Simulation summary

| crystal | symmetry | method | computed band gap [eV] |
|---|---|---|---|
| Ba<sub>6</sub>PdSb<sub>2</sub>N | P2<sub>1</sub>/c | r²SCAN+rVV10 | 0.0 |